formula & space group & system & theory & remark & result \\
\hline
Sr$_{3}$SeS$_{2}$ & P$\bar{3}$m1 & holes & r²SCAN + spin-orbit coupling & - & thermopower at room temperature for a doping level of 1e+18 cm⁻³ 484 μV K⁻¹; thermopower at room temperature for a doping level of 1e+19 cm⁻³ 293 μV K⁻¹; thermopower at room temperature for a doping level of 1e+20 cm⁻³ 141 μV K⁻¹; thermopower at room temperature for a doping level of 1e+21 cm⁻³ 44 μV K⁻¹ \\
Cs2Se3 & Cmc21 & electrons & r²SCAN + spin-orbit coupling & The undoped crystal's own electrons and holes change the coefficient by 10 μV/K or more up to 10¹⁸ per cm³ at 900 K, and the second set's often at heavier doping and lower temperature too. Those values hang on the gap, and on giving electrons and holes the same relaxation time. r2SCAN usually makes a gap too narrow. HSE06 gives these bands a gap of 1.63 eV & thermopower at room temperature for a doping level of 1e+18 cm⁻³ -460 μV K⁻¹; thermopower at room temperature for a doping level of 1e+19 cm⁻³ -266 μV K⁻¹; thermopower at room temperature for a doping level of 1e+20 cm⁻³ -101 μV K⁻¹; thermopower at room temperature for a doping level of 1e+21 cm⁻³ -21 μV K⁻¹ \\
dipotassium trisulfide (K$_{2}$S$_{3}$) & Cmc2$_{1}$ & negative charge carriers (e⁻) & HSE06 + spin-orbit coupling & - & thermopower at room temperature for a doping level of 1e+18 cm⁻³ -488 μV K⁻¹; thermopower at room temperature for a doping level of 1e+19 cm⁻³ -293 μV K⁻¹; thermopower at room temperature for a doping level of 1e+20 cm⁻³ -122 μV K⁻¹; thermopower at room temperature for a doping level of 1e+21 cm⁻³ -27 μV K⁻¹ \\
LaBiO$_{3}$ & Pnma & holes & r²SCAN + spin-orbit coupling & - & thermopower at room temperature for a doping level of 1e+18 cm⁻³ 532 μV K⁻¹; thermopower at room temperature for a doping level of 1e+19 cm⁻³ 335 μV K⁻¹; thermopower at room temperature for a doping level of 1e+20 cm⁻³ 153 μV K⁻¹; thermopower at room temperature for a doping level of 1e+21 cm⁻³ 41 μV K⁻¹ \\
bismuth diselenide (BiSe$_{2}$) & C2/m & holes & HSE06 + spin-orbit coupling & - & thermopower at room temperature for a doping level of 1e+18 cm⁻³ 432 μV K⁻¹; thermopower at room temperature for a doping level of 1e+19 cm⁻³ 242 μV K⁻¹; thermopower at room temperature for a doping level of 1e+20 cm⁻³ 99 μV K⁻¹; thermopower at room temperature for a doping level of 1e+21 cm⁻³ 44 μV K⁻¹ \\
Ga$_{2}$AlN$_{3}$ & Imm2 & holes & HSE06 + spin-orbit coupling & - & thermopower at room temperature for a doping level of 1e+18 cm⁻³ 605 μV K⁻¹; thermopower at room temperature for a doping level of 1e+19 cm⁻³ 409 μV K⁻¹; thermopower at room temperature for a doping level of 1e+20 cm⁻³ 233 μV K⁻¹; thermopower at room temperature for a doping level of 1e+21 cm⁻³ 101 μV K⁻¹ \\
ordered HgSe$_{0.75}$S$_{0.25}$ & Pmn2$_{1}$ & holes & r²SCAN + spin-orbit coupling & The undoped crystal's own electrons and holes change the coefficient by 10 μV/K or more up to 10¹⁹ per cm³ at 300 K, up to 10²⁰ at 600 K and up to 10²⁰ at 900 K, and the second set's often at heavier doping and lower temperature too. Those values, of which some even have their sign reversed, hang on the gap, and on giving electrons and holes the same relaxation time. r2SCAN usually makes a gap too narrow. HSE06 gives these bands a gap of 0.01 eV & thermopower at room temperature for a doping level of 1e+18 cm⁻³ -73 μV K⁻¹; thermopower at room temperature for a doping level of 1e+19 cm⁻³ 57 μV K⁻¹; thermopower at room temperature for a doping level of 1e+20 cm⁻³ 135 μV K⁻¹; thermopower at room temperature for a doping level of 1e+21 cm⁻³ 49 μV K⁻¹ \\
BaGa$_{4}$O$_{7}$ & C2/c & negative charge carriers (e⁻) & HSE06 + spin-orbit coupling & - & thermopower at room temperature for a doping level of 1e+18 cm⁻³ -369 μV K⁻¹; thermopower at room temperature for a doping level of 1e+19 cm⁻³ -182 μV K⁻¹; thermopower at room temperature for a doping level of 1e+20 cm⁻³ -53 μV K⁻¹ \\
ordered Mg$_{0.5}$Zn$_{0.5}$Se$_{0.5}$S$_{0.5}$ & P3m1 & holes & HSE06 + spin-orbit coupling & - & thermopower at room temperature for a doping level of 1e+18 cm⁻³ 466 μV K⁻¹; thermopower at room temperature for a doping level of 1e+19 cm⁻³ 274 μV K⁻¹; thermopower at room temperature for a doping level of 1e+20 cm⁻³ 118 μV K⁻¹; thermopower at room temperature for a doping level of 1e+21 cm⁻³ 45 μV K⁻¹ \\
ZnGaAlTe3Se & P1 & electrons & r²SCAN + spin-orbit coupling & - & thermopower at room temperature for a doping level of 1e+18 cm⁻³ -387 μV K⁻¹; thermopower at room temperature for a doping level of 1e+19 cm⁻³ -199 μV K⁻¹; thermopower at room temperature for a doping level of 1e+20 cm⁻³ -77 μV K⁻¹; thermopower at room temperature for a doping level of 1e+21 cm⁻³ -37 μV K⁻¹ \\
Cu$_{2}$HgSiTeS$_{3}$ & Cm & negative charge carriers (e⁻) & r²SCAN + spin-orbit coupling & The undoped crystal's own electrons and holes change the coefficient by 10 μV/K or more up to 10¹⁸ per cm³ at 600 K and up to 10¹⁹ at 900 K, and the second set's often at heavier doping and lower temperature too. Those values hang on the gap, and on giving electrons and holes the same relaxation time. r2SCAN usually makes a gap too narrow. HSE06 gives these bands a gap of 1.21 eV & thermopower at room temperature for a doping level of 1e+18 cm⁻³ -332 μV K⁻¹; thermopower at room temperature for a doping level of 1e+19 cm⁻³ -168 μV K⁻¹; thermopower at room temperature for a doping level of 1e+20 cm⁻³ -59 μV K⁻¹ \\
ordered Cs$_{0.25}$K$_{0.25}$Na$_{0.5}$Li$_{3}$SiO$_{4}$ & I4/m & holes & r²SCAN + spin-orbit coupling & The holes are so heavy that they may hop rather than move in bands, which the calculation assumes & thermopower at room temperature for a doping level of 1e+18 cm⁻³ 704 μV K⁻¹; thermopower at room temperature for a doping level of 1e+19 cm⁻³ 506 μV K⁻¹; thermopower at room temperature for a doping level of 1e+20 cm⁻³ 309 μV K⁻¹; thermopower at room temperature for a doping level of 1e+21 cm⁻³ 125 μV K⁻¹ \\
Ca4Ni3C5 & C2/m & holes & HSE06 + spin-orbit coupling & - & thermopower at room temperature for a doping level of 1e+20 cm⁻³ 0 μV K⁻¹; thermopower at room temperature for a doping level of 1e+21 cm⁻³ -2 μV K⁻¹ \\
Ba$_{2}$CaPd$_{3}$O$_{6}$ & Fmmm & holes & r²SCAN + spin-orbit coupling & - & thermopower at room temperature for a doping level of 1e+18 cm⁻³ 710 μV K⁻¹; thermopower at room temperature for a doping level of 1e+19 cm⁻³ 512 μV K⁻¹; thermopower at room temperature for a doping level of 1e+20 cm⁻³ 313 μV K⁻¹; thermopower at room temperature for a doping level of 1e+21 cm⁻³ 108 μV K⁻¹ \\
CsLi$_{2}$Cl$_{3}$ & Pbcn & negative charge carriers (e⁻) & HSE06 + spin-orbit coupling & - & thermopower at room temperature for a doping level of 1e+18 cm⁻³ -380 μV K⁻¹; thermopower at room temperature for a doping level of 1e+19 cm⁻³ -192 μV K⁻¹; thermopower at room temperature for a doping level of 1e+20 cm⁻³ -57 μV K⁻¹ \\
dimagnesium tricarbide (Mg$_{2}$C$_{3}$) & C2/m & holes & HSE06 + spin-orbit coupling & - & thermopower at room temperature for a doping level of 1e+18 cm⁻³ 579 μV K⁻¹; thermopower at room temperature for a doping level of 1e+19 cm⁻³ 381 μV K⁻¹; thermopower at room temperature for a doping level of 1e+20 cm⁻³ 190 μV K⁻¹; thermopower at room temperature for a doping level of 1e+21 cm⁻³ 100 μV K⁻¹ \\